β-sodium ferrite
functional: revPBE
unit-cell volume: 229.3 Å³
number of formula units Z: 4

cubic Laves phase CaRh2
functional: BLYP
unit-cell volume (Z = 8): 454.3 Å³
volume per atom: 18.93 Å³

Br4 Ge1 Mg4 (P-43m)
functional: GGA-PBEsol
unit-cell volume: 261.1 Å³
number of formula units Z: 1
volume per atom: 29.02 Å³

HfTiMo2Si4 (Pm)
functional: GGA-PBEsol
unit-cell volume: 118.0 Å³
number of formula units Z: 1
volume per atom: 14.75 Å³

Ge1 Pt2 Si1 (Pmc2_1)
functional: PET-OMat-S (machine-learned potential)
unit-cell volume (8 atoms): 128.7 Å³

CrB-type YSi (Cmcm)
functional: vdW-DF-cx
unit-cell volume: 169.4 Å³
number of formula units Z: 4
volume per atom: 21.18 Å³

antifluorite magnesium plumbide
functional: PBE+SOC
unit-cell volume (12 atoms): 334.1 Å³
volume per atom: 27.85 Å³

Ga3 O6 V1 (Cm)
functional: r²SCAN+U
unit-cell volume (20 atoms): 213.8 Å³

Mg4NiAu2 (R-3m)
functional: r²SCAN
unit-cell volume (hexagonal axes): 377.6 Å³
number of formula units Z: 3

orthorhombic CaTiO3 (Pnma)
functional: r²SCAN+U
unit-cell volume: 223.4 Å³
number of atoms in the cell: 20
volume per atom: 11.17 Å³

Ca3CdNb2O9 (P-3m1)
functional: CHGNet 0.3.0 (machine-learned potential)
unit-cell volume (Z = 1): 215.9 Å³

Al1 Ba2 O6 Os1 (Fm-3m)
functional: GGA-PBEsol
remark: not the ground state
unit-cell volume: 486.6 Å³
number of atoms in the cell: 40

Co1 Ni1 Pt2 (Pmmm)
functional: GGA-PBEsol
unit-cell volume: 51.49 Å³
number of atoms in the cell: 4
volume per atom: 12.87 Å³

As1 S1 Sc2 (P6_3/mmc)
functional: GGA-PBEsol
unit-cell volume (8 atoms): 149.8 Å³

CeZrNi4 (F-43m)
functional: GGA-PBEsol
unit-cell volume: 339.1 Å³
number of formula units Z: 4

Ag2 Fr1 Rb1 Se2 (C2/m)
functional: GGA-PBEsol
unit-cell volume: 364.6 Å³
number of atoms in the cell: 12